Simulation summary

Within DFT-r2SCAN, CaNb3O6 [Immm] is found to have a Vzz(Ca) of 3.22 ×10²¹ V/m², an EFG asymmetry parameter η at the Ca site of 0.63, a magnitude of CQ(Ca) of 3.17 MHz and a highest-frequency Ca NQR line of 0.652 MHz. Within DFT-r2SCAN, Sc4Co2RhGa [No. 166] is found to have a Vzz(Ga) of -2.62 ×10²¹ V/m², an EFG asymmetry parameter η at the Ga site of 0.00, a magnitude of CQ(Ga) of 10.8 MHz and a highest-frequency Ga NQR line of 5.42 MHz. Within DFT-r2SCAN, ScRh2Ge [No. 123] is found to have a Vzz(Ge) of 3.41 ×10²¹ V/m², an EFG asymmetry parameter η at the Ge site of 0.00, a magnitude of CQ(Ge) of 16.2 MHz and a highest-frequency Ge NQR line of 2.70 MHz. Ce2NiIr [No. 11] was studied in DFT-r2SCAN, where its Vzz(Ni) equals -5.20 ×10²¹ V/m², its EFG asymmetry parameter η at the Ni site equals 0.81, its magnitude of CQ(Ni) equals 20.4 MHz and its highest-frequency Ni NQR line equals 11.2 MHz. BeCN2 [No. 8] was studied in r2SCAN+rVV10, where its Vzz(Be) equals 1.35 ×10²¹ V/m², its EFG asymmetry parameter η at the Be site equals 0.17, its magnitude of CQ(Be) equals 1.72 MHz, its highest-frequency Be NQR line equals 0.866 MHz, its Vzz(C) equals -2.28 ×10²¹ V/m² and its EFG asymmetry parameter η at the C site equals 0.99. Within r2SCAN+rVV10, SrBiSb [No. 63] is found to have a Vzz(Sr) of 1.44 ×10²¹ V/m², an EFG asymmetry parameter η at the Sr site of 0.47, a magnitude of CQ(Sr) of 10.6 MHz, a highest-frequency Sr NQR line of 1.74 MHz, a Vzz(Bi) of -80.7 ×10²¹ V/m² and an EFG asymmetry parameter η at the Bi site of 0.07. Within DFT-r2SCAN, Zr6FeZn5 [No. 71] is found to have a Vzz(Fe) of 0.26 ×10²¹ V/m² and an EFG asymmetry parameter η at the Fe site of 0.82. Within DFT-r2SCAN, BaRhZn2Ge [P4/mmm] is found to have a Vzz(Ba) of -0.32 ×10²¹ V/m², an EFG asymmetry parameter η at the Ba site of 0.00, a magnitude of CQ(Ba) of 1.85 MHz, a highest-frequency Ba NQR line of 0.924 MHz, a Vzz(Rh) of 1.64 ×10²¹ V/m² and an EFG asymmetry parameter η at the Rh site of 0.00. NaICl6 [No. 15] was studied in r2SCAN+rVV10, where its Vzz(Na) equals 0.59 ×10²¹ V/m², its EFG asymmetry parameter η at the Na site equals 0.04, its magnitude of CQ(Na) equals 1.49 MHz, its highest-frequency Na NQR line equals 0.745 MHz, its Vzz(I) equals -2.37 ×10²¹ V/m² and its EFG asymmetry parameter η at the I site equals 0.97. Within r2SCAN+rVV10, TlCeTeS [No. 160] is found to have a Vzz(Tl) of -3.83 ×10²¹ V/m², an EFG asymmetry parameter η at the Tl site of 0.00, a Vzz(Te) of 5.63 ×10²¹ V/m², an EFG asymmetry parameter η at the Te site of 0.00, a Vzz(S) of 0.76 ×10²¹ V/m² and an EFG asymmetry parameter η at the S site of 0.00. Ba2CaAu2 [No. 127] was studied in DFT-r2SCAN, where its Vzz(Ba) equals -5.30 ×10²¹ V/m², its EFG asymmetry parameter η at the Ba site equals 0.36, its magnitude of CQ(Ba) equals 30.2 MHz, its highest-frequency Ba NQR line equals 15.5 MHz, its Vzz(Ca) equals 1.10 ×10²¹ V/m² and its EFG asymmetry parameter η at the Ca site equals 0.00. Yb5Pb3 [No. 193] was studied in DFT-r2SCAN, where its Vzz(Pb) equals 23.5 ×10²¹ V/m² and its EFG asymmetry parameter η at the Pb site equals 0.44. Within r2SCAN+rVV10, SrCaZnSbP [No. 36] is found to have a Vzz(Sb) of -9.19 ×10²¹ V/m², an EFG asymmetry parameter η at the Sb site of 0.14, a magnitude of CQ(Sb) of 121 MHz, a highest-frequency Sb NQR line of 36.1 MHz, a Vzz(P) of 4.05 ×10²¹ V/m² and an EFG asymmetry parameter η at the P site of 0.53. Y2RuRh [No. 123] was studied in DFT-r2SCAN, where its Vzz(Rh) equals 2.97 ×10²¹ V/m² and its EFG asymmetry parameter η at the Rh site equals 0.00. Rb2Li2PuO4 [No. 12] was studied in r2SCAN+U, where its Vzz(Rb) equals -4.44 ×10²¹ V/m², its EFG asymmetry parameter η at the Rb site equals 0.44, its magnitude of CQ(Rb) equals 14.3 MHz, its highest-frequency Rb NQR line equals 7.39 MHz, its Vzz(Li) equals 0.129 ×10²¹ V/m² and its EFG asymmetry parameter η at the Li site equals 0.15. BaAg6In12 [No. 166] was studied in DFT-r2SCAN, where its Vzz(Ba) equals -5.93 ×10²¹ V/m², its EFG asymmetry parameter η at the Ba site equals 0.00, its magnitude of CQ(Ba) equals 33.8 MHz and its highest-frequency Ba NQR line equals 16.9 MHz. Within DFT-r2SCAN, YAuZn4 [No. 63] is found to have a Vzz(Y) of 5.75 ×10²¹ V/m² and an EFG asymmetry parameter η at the Y site of 0.81. Within DFT-r2SCAN, K2Be2SnF8 [No. 166] is found to have a Vzz(K) of -1.97 ×10²¹ V/m², an EFG asymmetry parameter η at the K site of 0.00, a magnitude of CQ(K) of 2.87 MHz, a highest-frequency K NQR line of 1.43 MHz, a Vzz(Be) of -0.105 ×10²¹ V/m² and an EFG asymmetry parameter η at the Be site of 0.00. Within DFT-r2SCAN, Sr3YIn4 [No. 123] is found to have a Vzz(Y) of 4.55 ×10²¹ V/m² and an EFG asymmetry parameter η at the Y site of 0.00. CoPd5Pt6 [Immm] was studied in DFT-r2SCAN, where its Vzz(Co) equals -3.23 ×10²¹ V/m², its magnitude of CQ(Co) equals 32.8 MHz and its highest-frequency Co NQR line equals 7.03 MHz. Within DFT-r2SCAN, Ti3NbC2P2 [No. 156] is found to have a Vzz(Nb) of -1.98 ×10²¹ V/m², an EFG asymmetry parameter η at the Nb site of 0.00, a magnitude of CQ(Nb) of 15.3 MHz and a highest-frequency Nb NQR line of 2.55 MHz. Within DFT-r2SCAN, Sc2Rh4Pt2B [No. 139] is found to have a Vzz(Sc) of 0.13 ×10²¹ V/m², an EFG asymmetry parameter η at the Sc site of 0.00, a magnitude of CQ(Sc) of 0.706 MHz, a highest-frequency Sc NQR line of 0.151 MHz and a Vzz(Rh) of -2.91 ×10²¹ V/m². Within DFT-r2SCAN, Sc8O2N [No. 164] is found to have a Vzz(N) of -0.37 ×10²¹ V/m², an EFG asymmetry parameter η at the N site of 0.00, a magnitude of CQ(N) of 0.185 MHz and a highest-frequency N NQR line of 0.139 MHz. Within DFT-r2SCAN, CaYPt2P2 [No. 164] is found to have a Vzz(Ca) of -0.64 ×10²¹ V/m², an EFG asymmetry parameter η at the Ca site of 0.00, a magnitude of CQ(Ca) of 0.633 MHz, a highest-frequency Ca NQR line of 0.136 MHz, a Vzz(Y) of -1.08 ×10²¹ V/m² and an EFG asymmetry parameter η at the Y site of 0.00. AuAsTeO6 [No. 163] was studied in DFT-r2SCAN, where its Vzz(As) equals 1.97 ×10²¹ V/m², its EFG asymmetry parameter η at the As site equals 0.00, its magnitude of CQ(As) equals 14.9 MHz, its highest-frequency As NQR line equals 7.43 MHz, its Vzz(Te) equals 5.71 ×10²¹ V/m² and its EFG asymmetry parameter η at the Te site equals 0.00. C10H8N6Se2Zn [No. 15] was studied in r2SCAN+rVV10, where its Vzz(Zn) equals -3.07 ×10²¹ V/m², its EFG asymmetry parameter η at the Zn site equals 0.99, its magnitude of CQ(Zn) equals 9.06 MHz, its highest-frequency Zn NQR line equals 2.40 MHz, its Vzz(Se) equals 54.8 ×10²¹ V/m² and its EFG asymmetry parameter η at the Se site equals 0.02. Within DFT-r2SCAN, ErSF [No. 129] is found to have a Vzz(S) of -2.65 ×10²¹ V/m², an EFG asymmetry parameter η at the S site of 0.00, a magnitude of CQ(S) of 4.45 MHz, a highest-frequency S NQR line of 2.23 MHz, a Vzz(F) of 1.52 ×10²¹ V/m² and an EFG asymmetry parameter η at the F site of 0.00. Within r2SCAN+rVV10, Ti2TeS3 [No. 6] is found to have a Vzz(Te) of 25.3 ×10²¹ V/m² and an EFG asymmetry parameter η at the Te site of 0.54. Within DFT-r2SCAN, BaY5Zn6 [No. 65] is found to have a Vzz(Ba) of -0.67 ×10²¹ V/m², an EFG asymmetry parameter η at the Ba site of 0.03, a magnitude of CQ(Ba) of 3.84 MHz and a highest-frequency Ba NQR line of 1.92 MHz. Within r2SCAN+rVV10, Cs2AgHCl6 [No. 136] is found to have a Vzz(Cs) of 0.70 ×10²¹ V/m², an EFG asymmetry parameter η at the Cs site of 0.13, a magnitude of CQ(Cs) of 0.058 MHz, a highest-frequency Cs NQR line of 0.012 MHz, a Vzz(Ag) of -3.23 ×10²¹ V/m² and an EFG asymmetry parameter η at the Ag site of 0.50. cesium hexachloroselenate [No. 225] was studied in r2SCAN+rVV10, where its Vzz(Cs) equals 0.00 ×10²¹ V/m², its Vzz(Se) equals 0.00 ×10²¹ V/m², its Vzz(Cl) equals 21.4 ×10²¹ V/m², its EFG asymmetry parameter η at the Cl site equals 0.00, its magnitude of CQ(Cl) equals 42.4 MHz and its highest-frequency Cl NQR line equals 21.2 MHz. Ti2IrAl3 [P63/mmc] was studied in DFT-r2SCAN, where its Vzz(Ti) equals 0.36 ×10²¹ V/m², its EFG asymmetry parameter η at the Ti site equals 0.00, its magnitude of CQ(Ti) equals 2.12 MHz, its highest-frequency Ti NQR line equals 0.455 MHz, its Vzz(Al) equals -1.37 ×10²¹ V/m² and its EFG asymmetry parameter η at the Al site equals 0.74.